Simulation summary

Task: estimate the DFT (r2SCAN) result for CrSnS2 [C2/m].
Answer: magnetic moment 0.00 μB/formula unit

Q: What does HISS give for CoPt2Ni3 [Cm] (remark: another spin order may be lower)?
A: The magnetic moment is 5.59 μB/formula unit.

Task: estimate the DFT (r2SCAN) result for F₂O [Aea2].
Answer: magnetic moment 0.00 μB/formula unit

Q: What does DFT (r2SCAN) give for Li₂MoNpO₆ [R3]?
A: The magnetic moment is 0.00 μB/formula unit.

Task: estimate the r2SCAN+rVV10 result for Co₃Ni₃Ru [R3m] (remark: another spin order may be lower).
Answer: magnetic moment 8.45 μB/formula unit

Q: What does DFT (PBEsol) give for Al2MnCo [P4/mmm]?
A: The magnetic moment is 2.17 μB/formula unit.

Task: estimate the DFT (r2SCAN) result for Cs₂O₂ [Cmce].
Answer: magnetic moment 0.00 μB/formula unit

Q: What does r2SCAN+rVV10 give for BBrO₃Sn₂ [P321]?
A: The magnetic moment is 0.00 μB/formula unit.

Task: estimate the PBE+U result for Sr6Cr5PtO18 [P3m1] (remark: another spin order may be lower).
Answer: magnetic moment 1.77 μB/formula unit

Q: What does PBE+U give for Tl3V5O14 [P31m]?
A: The magnetic moment is 0.00 μB/formula unit.

Q: What does DFT (r2SCAN) give for COs₂SiTh [Cmcm]?
A: The magnetic moment is 0.00 μB/formula unit.

Q: What does DFT (LDA) give for Mn2AuGa [P4/mmm]?
A: The magnetic moment is 0.00 μB/formula unit.

Task: estimate the DFT (r2SCAN) result for CoCrP₂Sr [I-4m2].
Answer: magnetic moment 0.00 μB/formula unit

Q: What does DFT (r2SCAN) give for Ba2CuN2 [I4/mmm] (remark: the magnetic order is undecided)?
A: The magnetic moment is 1.0 μB/formula unit.

Task: estimate the r2SCAN+rVV10 result for BCsOTe [R-3c].
Answer: magnetic moment 0.00 μB/formula unit

Task: estimate the DFT (PBEsol) result for Fe₅Ga₇ [I4mm] (remark: another spin order may be lower).
Answer: magnetic moment 8.45 μB/formula unit